Calculated properties

tetragonal Ag$_{3}$Mn$_{2}$ in I4/mmm, tetragonal / DFT-r2SCAN (remark: not the ground state) / unit cell volume (10 atoms): 167.5 Å³
rhombohedral Co$_{6}$Fe in R$\bar{3}$, rhombohedral / DFT-r2SCAN / unit cell volume (hexagonal axes, Z = 3): 229.7 Å³ / volume per atom: 10.94 Å³
vacancy-ordered double perovskite Cs2PbCl6 in Fm-3m / DFT-r2SCAN / unit cell volume: 1172 Å³ / number of formula units Z: 4
β-V$_{2}$Mg$_{2}$O$_{7}$ / DFT-PBEsol / unit cell volume: 265.9 Å³ / number of atoms in the cell: 22
Y3RuZn2 in P4/mmm / DFT-HSE06 / unit cell volume (6 atoms): 131.3 Å³
hcp Cu in P63/mmc / DFT-PBE / unit cell volume: 23.96 Å³ / number of atoms in the cell: 2 / volume per atom: 11.98 Å³
RbCoTa2O7 in Pmma / PBE+U / unit cell volume: 358.6 Å³ / number of formula units Z: 2 / volume per atom: 16.30 Å³
orthorhombic Au$_{6}$Ca$_{3}$Si$_{5}$Ge in Fmm2, orthorhombic / PET-OMat-S (machine-learned potential) / unit cell volume (Z = 4): 1180 Å³ / volume per atom: 19.67 Å³
monoclinic ScFeSe$_{3}$ in P2$_{1}$/m, monoclinic / r²SCAN+rVV10 / unit cell volume: 239.0 Å³ / number of atoms in the cell: 10
monoclinic HfZn$_{4}$GeO$_{8}$ in C2/m, monoclinic / DFT-r2SCAN / unit cell volume: 311.2 Å³ / number of atoms in the cell: 28 / volume per atom: 11.11 Å³
NaIBr2 in P63/mmc / DFT-PBEsol / unit cell volume (Z = 2): 296.9 Å³ / volume per atom: 37.12 Å³
LiI in Fm-3m / DFT-r2SCAN / unit cell volume (8 atoms): 219.2 Å³
hexagonal diamond (C) / r²SCAN+rVV10 / unit cell volume: 22.62 Å³ / number of atoms in the cell: 4
tetragonal ordered Mg$_{0.5}$Zn$_{0.5}$Te in P$\bar{4}$m2, tetragonal / HSEsol / unit cell volume: 121.9 Å³ / number of atoms in the cell: 4 / volume per atom: 30.47 Å³
tetragonal Ir$_{4}$NbMg$_{3}$ in P4/mmm, tetragonal / DFT-r2SCAN / unit cell volume (Z = 1): 120.2 Å³ / volume per atom: 15.02 Å³
SiCl4 in I-43m / r²SCAN+D3(BJ) / unit cell volume (10 atoms): 328.7 Å³ / volume per atom: 32.87 Å³
marcasite OsN$_{2}$ / DFT-r2SCAN / unit cell volume (6 atoms): 54.81 Å³ / volume per atom: 9.135 Å³
hexagonal B$_{2}$NAs in P$\bar{6}$m2, hexagonal / LDA+SOC / unit cell volume: 51.16 Å³ / number of atoms in the cell: 4 / volume per atom: 12.79 Å³
orthorhombic MoSi$_{2}$ in F222, orthorhombic / DFT-PBE / unit cell volume (48 atoms): 649.9 Å³
orthorhombic ZnYCsSe$_{3}$ in Cmcm, orthorhombic / LAK / unit cell volume: 752.6 Å³ / number of formula units Z: 4
hexagonal Rh$_{3}$Hf$_{3}$Ge$_{2}$As in P$\bar{6}$2m, hexagonal / DFT-r2SCAN / unit cell volume: 146.8 Å³ / number of atoms in the cell: 9 / volume per atom: 16.31 Å³
trigonal Ta$_{2}$TiBaO$_{8}$ in P$\bar{3}$m1, trigonal / PET-OMAD-S (machine-learned potential) / unit cell volume (Z = 1): 201.9 Å³
monoclinic Ga$_{2}$InScN$_{4}$ in Pm, monoclinic / DFT-PBE / unit cell volume: 107.5 Å³ / number of formula units Z: 1 / volume per atom: 13.43 Å³
monoclinic CuYSm$_{2}$O$_{5}$ in P2$_{1}$/m, monoclinic / DFT-r2SCAN / unit cell volume (18 atoms): 268.7 Å³
Mg2VO3 in C2/m / HISS / unit cell volume (12 atoms): 113.5 Å³ / volume per atom: 9.458 Å³
orthorhombic InAg$_{3}$ in Pmm2, orthorhombic / MS-B86bl / unit cell volume (4 atoms): 73.33 Å³ / volume per atom: 18.33 Å³
orthorhombic CuCaO$_{2}$ in Cmmm, orthorhombic / SevenNet-l3i5 (machine-learned potential) / unit cell volume (16 atoms): 193.4 Å³ / volume per atom: 12.09 Å³
trigonal HgCd$_{2}$S$_{2}$Se in P3m1, trigonal / Stillinger-Weber (force field) / unit cell volume (Z = 1): 155.1 Å³
orthorhombic VTaO$_{5}$ in Pnma, orthorhombic / DFT-r2SCAN / unit cell volume: 460.3 Å³ / number of formula units Z: 4 / volume per atom: 16.44 Å³
trigonal In$_{3}$PtPd$_{2}$ in P$\bar{3}$m1, trigonal / DFT-HSE06 / unit cell volume: 105.2 Å³ / number of formula units Z: 1
orthorhombic SnGe$_{5}$Si$_{2}$ in Cmm2, orthorhombic / DFT-HSE06 / unit cell volume: 376.7 Å³ / number of formula units Z: 2
orthorhombic Pt$_{12}$Rh$_{3}$Ir in Imm2, orthorhombic / DFT-r2SCAN / unit cell volume: 517.2 Å³ / number of atoms in the cell: 32